PtPdIn (C2/m), V_Pt^{0} (next to 6 In, 4 Pd and 2 Pt), 36 atoms per supercell, pure elements as reference | PET-OMAD-S (machine-learned potential) | ΔE_f: 1.25 eV